Computed values

TlRbO2 (R-3m) by r2SCAN with the gap of HSE06, with independent particles -> k_film(365 nm) 0.35, real part of the film's complex refractive index at 365 nm 2.49
ZrYCaSb3 (Imm2) by DFT (r2SCAN) -> bulk modulus B0 61 GPa
C6F15P (R-3), at p = 6 GPa by HSE06+D3 -> computed band gap 6.1 eV
ZrEuRbF7 (Cmcm) by DFT (r2SCAN) -> E_hull 23 meV/atom, cohesion energy 5.38 eV per atom, theoretical density 4.27 g/cc
VMnO4 (Cmcm) by r2SCAN+U -> total magnetic moment per atom 0.0 μB/atom
Co6Y12Ge (Im-3) by DFT (r2SCAN) -> main component Vzz of the EFG tensor at Ge 0.00 ×10²¹ V/m²
Fm-3m KI(100) on Immm CsS(101) by r2SCAN+rVV10 with HSE06 band edges -> hole barrier from KI into CsS -1.03 eV, electron barrier from CsS into KI 0.982 eV
ordered Sr0.75Ca0.25Al2 (R3m) by DFT (r2SCAN) -> real part of the dielectric function at 633 nm -7.1, imaginary dielectric function ε2(633 nm) 15
phi-In2Ag (I4/mcm), (110)-oriented surface, terminated by a half layer of In over In by DFT (r2SCAN) -> Δz of surface In (positive away from the slab center) -0.09 Å
hexagonal pentaniobium trisilicide, Hf_{Nb} defect (8-fold site), doped with 5% hafnium by r2SCAN+SOC -> mean density of states in a window of roughly ±0.4 eV centred on EF 0.677 states/eV per atom
In3Ni12Sb (P4/mmm) by DFT (r2SCAN) -> per-atom electron population of the occupied Sb(5s) states 1.6, EF-referenced center of mass of the occupied Sb 5s partial DOS -10.83 eV, per-atom electron population of the occupied Sb(5p) states 3.5, EF-referenced center of mass of the occupied Sb 5p partial DOS -5.34 eV
Ag2NiFeF7 (Imma) by r2SCAN+U -> bulk modulus B0 85 GPa